{"compound": "MnAgSrCl6", "space_group": "P-31c", "method": "r2SCAN+U+rVV10", "V_zz(Mn) [×10²¹ V/m²]": -0.52, "quadrupole asymmetry parameter for manganese": 0.00, "Mn quadrupolar coupling constant C_Q (absolute value) [MHz]": 4.19, "highest Mn NQR frequency [MHz]": 1.26, "V_zz(Cl) [×10²¹ V/m²]": 13.9, "quadrupole asymmetry parameter for chlorine": 0.50}
{"compound": "AuSe6Br2", "space_group": "P-1", "method": "r2SCAN+rVV10", "V_zz(Br) [×10²¹ V/m²]": 34.2, "quadrupole asymmetry parameter for bromine": 0.09, "Br quadrupolar coupling constant C_Q (absolute value) [MHz]": 256, "highest Br NQR frequency [MHz]": 128}
{"compound": "Be2SrSi2O7", "space_group": "Pmn21", "method": "r²SCAN", "V_zz(Sr) [×10²¹ V/m²]": -2.69, "quadrupole asymmetry parameter for strontium": 0.48, "Sr quadrupolar coupling constant C_Q (absolute value) [MHz]": 19.9, "highest Sr NQR frequency [MHz]": 3.25, "V_zz(Be) [×10²¹ V/m²]": -0.22, "quadrupole asymmetry parameter for beryllium": 0.35}
{"compound": "Ta4Sr3O12F2", "space_group": "R-3m", "method": "r²SCAN", "V_zz(Sr) [×10²¹ V/m²]": -8.74, "quadrupole asymmetry parameter for strontium": 0.32, "Sr quadrupolar coupling constant C_Q (absolute value) [MHz]": 64.4, "highest Sr NQR frequency [MHz]": 10.6, "V_zz(F) [×10²¹ V/m²]": -0.20, "quadrupole asymmetry parameter for fluorine": 0.00}
{"compound": "C18H13NO2", "space_group": "P-1", "method": "r2SCAN+rVV10", "V_zz(N) [×10²¹ V/m²]": -7.47, "quadrupole asymmetry parameter for nitrogen": 0.01, "N quadrupolar coupling constant C_Q (absolute value) [MHz]": 3.69, "highest N NQR frequency [MHz]": 2.78}
{"compound": "PbSrRb2Br6", "space_group": "P21/c", "method": "r2SCAN+rVV10", "V_zz(Rb) [×10²¹ V/m²]": -1.70, "quadrupole asymmetry parameter for rubidium": 0.38, "Rb quadrupolar coupling constant C_Q (absolute value) [MHz]": 5.50, "highest Rb NQR frequency [MHz]": 2.81, "V_zz(Sr) [×10²¹ V/m²]": 0.94, "quadrupole asymmetry parameter for strontium": 0.15}
{"compound": "Pa2AcLaO8", "space_group": "I-4m2", "method": "r²SCAN", "V_zz(O) [×10²¹ V/m²]": 1.89, "quadrupole asymmetry parameter for oxygen": 0.55, "O quadrupolar coupling constant C_Q (absolute value) [MHz]": 1.17, "highest O NQR frequency [MHz]": 0.333}
{"compound": "CuYBaSi3", "space_group": "Fmmm", "method": "r²SCAN", "V_zz(Ba) [×10²¹ V/m²]": 6.10, "quadrupole asymmetry parameter for barium": 0.16, "Ba quadrupolar coupling constant C_Q (absolute value) [MHz]": 34.8, "highest Ba NQR frequency [MHz]": 17.5, "V_zz(Y) [×10²¹ V/m²]": -2.05, "quadrupole asymmetry parameter for yttrium": 0.22}
{"compound": "AuPt2Ni", "space_group": "P4mm", "method": "r²SCAN", "V_zz(Ni) [×10²¹ V/m²]": 4.18, "quadrupole asymmetry parameter for nickel": 0.00, "Ni quadrupolar coupling constant C_Q (absolute value) [MHz]": 16.4, "highest Ni NQR frequency [MHz]": 8.19}
{"compound": "PbGe3Se4", "space_group": "Pm", "method": "r2SCAN+rVV10", "V_zz(Pb) [×10²¹ V/m²]": -12.8, "quadrupole asymmetry parameter for lead": 0.29}
{"compound": "MnAg2S3", "space_group": "Cc", "method": "r²SCAN", "V_zz(Mn) [×10²¹ V/m²]": 0.76, "quadrupole asymmetry parameter for manganese": 0.99, "Mn quadrupolar coupling constant C_Q (absolute value) [MHz]": 6.03, "highest Mn NQR frequency [MHz]": 1.60}
{"compound": "YCeC2Br2", "space_group": "Cm", "method": "r2SCAN+rVV10", "V_zz(Y) [×10²¹ V/m²]": -5.59, "quadrupole asymmetry parameter for yttrium": 0.29}
{"compound": "C2H4N3O4PZn", "space_group": "Pca21", "method": "r2SCAN+rVV10", "V_zz(Zn) [×10²¹ V/m²]": -3.09, "quadrupole asymmetry parameter for zinc": 0.53, "Zn quadrupolar coupling constant C_Q (absolute value) [MHz]": 9.12, "highest Zn NQR frequency [MHz]": 2.61, "V_zz(P) [×10²¹ V/m²]": 2.40, "quadrupole asymmetry parameter for phosphorus": 0.76}
{"compound": "Fe2MnCr", "space_group": "Immm", "method": "r²SCAN", "V_zz(Cr) [×10²¹ V/m²]": 2.36, "quadrupole asymmetry parameter for chromium": 0.89, "Cr quadrupolar coupling constant C_Q (absolute value) [MHz]": 8.57, "highest Cr NQR frequency [MHz]": 4.82, "V_zz(Mn) [×10²¹ V/m²]": -4.44, "quadrupole asymmetry parameter for manganese": 0.71}
{"compound": "Cu2Ca3Ge4", "space_group": "C2/m", "method": "r²SCAN", "V_zz(Cu) [×10²¹ V/m²]": 4.69, "quadrupole asymmetry parameter for copper": 0.12, "Cu quadrupolar coupling constant C_Q (absolute value) [MHz]": 24.9, "highest Cu NQR frequency [MHz]": 12.5}
{"compound": "In2O5As", "space_group": "P-1", "method": "r²SCAN", "V_zz(As) [×10²¹ V/m²]": 2.57, "quadrupole asymmetry parameter for arsenic": 0.74, "As quadrupolar coupling constant C_Q (absolute value) [MHz]": 19.3, "highest As NQR frequency [MHz]": 10.5}
{"compound": "Ca2SrAsN", "space_group": "P4/mmm", "method": "r²SCAN", "V_zz(N) [×10²¹ V/m²]": -0.64, "quadrupole asymmetry parameter for nitrogen": 0.00, "N quadrupolar coupling constant C_Q (absolute value) [MHz]": 0.316, "highest N NQR frequency [MHz]": 0.237}
{"compound": "CuIr3", "space_group": "C2/m", "method": "r²SCAN", "V_zz(Cu) [×10²¹ V/m²]": -0.86, "Cu quadrupolar coupling constant C_Q (absolute value) [MHz]": 4.57, "highest Cu NQR frequency [MHz]": 2.29}
{"compound": "Sc4ZnGa", "space_group": "P21/m", "method": "r²SCAN", "V_zz(Zn) [×10²¹ V/m²]": -2.71, "quadrupole asymmetry parameter for zinc": 0.72, "Zn quadrupolar coupling constant C_Q (absolute value) [MHz]": 7.98, "highest Zn NQR frequency [MHz]": 2.21, "V_zz(Ga) [×10²¹ V/m²]": -3.02, "quadrupole asymmetry parameter for gallium": 0.96}
{"compound": "YGeSb", "space_group": "Cmcm", "method": "r²SCAN", "V_zz(Y) [×10²¹ V/m²]": -2.22, "quadrupole asymmetry parameter for yttrium": 0.27, "V_zz(Ge) [×10²¹ V/m²]": -9.44, "quadrupole asymmetry parameter for germanium": 0.22, "Ge quadrupolar coupling constant C_Q (absolute value) [MHz]": 44.7, "highest Ge NQR frequency [MHz]": 7.42}
{"compound": "Pt2Sc5Te2", "space_group": "Cmce", "method": "r²SCAN", "V_zz(Te) [×10²¹ V/m²]": -4.18, "quadrupole asymmetry parameter for tellurium": 0.78}
{"compound": "SrMgRu2O8", "space_group": "P-3m1", "method": "r²SCAN", "V_zz(Sr) [×10²¹ V/m²]": -12.4, "quadrupole asymmetry parameter for strontium": 0.01, "Sr quadrupolar coupling constant C_Q (absolute value) [MHz]": 91.4, "highest Sr NQR frequency [MHz]": 15.2, "V_zz(Mg) [×10²¹ V/m²]": -0.46, "quadrupole asymmetry parameter for magnesium": 0.01}
{"compound": "ZnNi12B5", "space_group": "Immm", "method": "r²SCAN", "V_zz(Zn) [×10²¹ V/m²]": -2.69, "quadrupole asymmetry parameter for zinc": 0.56, "Zn quadrupolar coupling constant C_Q (absolute value) [MHz]": 7.95, "highest Zn NQR frequency [MHz]": 2.26}
{"compound": "Zn4Ni15Ta", "space_group": "P4/mmm", "method": "r²SCAN", "V_zz(Ta) [×10²¹ V/m²]": 0.65, "quadrupole asymmetry parameter for tantalum": 0.00, "Ta quadrupolar coupling constant C_Q (absolute value) [MHz]": 49.8, "highest Ta NQR frequency [MHz]": 10.7}